Simulation summary

crystal	space group	functional	net magnetic moment [μB per formula unit]
rhombohedral Be2C4Mo2Zr	R-3m	r2SCAN	0.00